cubic Na2TaBiO6 (space group Fm-3m, #225); MS1; conventional cell volume (Z = 4) 529.4 Å³
Cu2IrZn (space group P4/mmm); HSE; conventional cell volume (Z = 1) 51.42 Å³
orthorhombic Ni3Be2Si4 (space group Imm2, #44); r²SCAN; conventional cell volume 218.9 Å³; number of formula units Z 2
KLi2SbS4 (space group I-42m); r²SCAN+rVV10; conventional cell volume (16 atoms) 374.9 Å³
tetragonal Zr2Ir2Cu2AlGa (space group P-4m2, #115); MACE-MPA-0 (machine-learned potential) (remark: doubtful: this method may have relaxed the cell to another structure than the given one); conventional cell volume 126.3 Å³; number of formula units Z 1
BaLaFe2O6 (space group Fm-3m); GGA-PBEsol; conventional cell volume 456.3 Å³; number of atoms in the cell 40
orthorhombic ordered Sn0.5Si0.5O2 (space group Ima2, #46); rigid-ion Morse (force field); conventional cell volume 603.5 Å³; number of atoms in the cell 24
tetragonal NiRu (space group P4/mmm, #123); r²SCAN; conventional cell volume 24.16 Å³; number of atoms in the cell 2; volume per atom 12.08 Å³
ZnRh3 (space group I4/mmm); PET-OMAD-S (machine-learned potential); conventional cell volume (Z = 2) 106.8 Å³
orthorhombic Nb4Pt (space group Fmmm, #69); PET-OMAD-S (machine-learned potential); conventional cell volume (Z = 4) 339.4 Å³
rhombohedral Co3IrGeSi3 (space group R3, #146); rev-vdW-DF2; conventional cell volume (hexagonal axes, Z = 3) 285.6 Å³
triclinic AlPO2Se2 (space group P1, #1); r²SCAN+D3(BJ); conventional cell volume (Z = 1) 124.3 Å³
tetragonal HfTi3C2N2 (space group P4/mmm, #123); r²SCAN; conventional cell volume 83.56 Å³; number of formula units Z 1
Ta2Te3S (space group P-1); r²SCAN+rVV10; conventional cell volume (12 atoms) 305.3 Å³
CdBe2Se3 (space group Cc); PET-OMAD-S (machine-learned potential); conventional cell volume (24 atoms) 480.2 Å³
trigonal Cu2GaAlO4 (space group P-3m1, #164); r²SCAN; conventional cell volume 83.49 Å³; number of formula units Z 1
RbHg2ScTe4 (space group I222); HSE; conventional cell volume (16 atoms) 654.4 Å³
GaAlPSb (space group P2221); PET-OMAD-S (machine-learned potential); conventional cell volume (8 atoms) 193.8 Å³; volume per atom 24.22 Å³
orthorhombic Cs2ZnGe3Te8 (space group P212121, #19); vdW-DF3-opt2; conventional cell volume 1991 Å³; number of formula units Z 4; volume per atom 35.55 Å³
tetragonal Mg5SbI4 (space group I4/m, #87); r²SCAN+rVV10; conventional cell volume 597.0 Å³; number of atoms in the cell 20
trigonal CdZn5SeTe5 (space group P3m1, #156); PET-MAD-S 1.6 (machine-learned potential); conventional cell volume (Z = 1) 343.0 Å³
trigonal Sn11GeSe24 (space group P-3m1, #164); r²SCAN; conventional cell volume 969.1 Å³; number of atoms in the cell 36
SbIF2 (space group Amm2); rev-vdW-DF2; conventional cell volume (Z = 2) 207.9 Å³
orthorhombic Pd3Se (space group Cmcm, #63); GGA-PBEsol; conventional cell volume (Z = 4) 254.1 Å³; volume per atom 15.88 Å³